Simulation summary

Q: What does PET-OMat-S (machine-learned potential) give for Pt$_2$Ge (platinum germanide) in #62?
A: The unit cell volume (Z = 4) is 192.3 Å³ and the volume per atom is 16.02 Å³.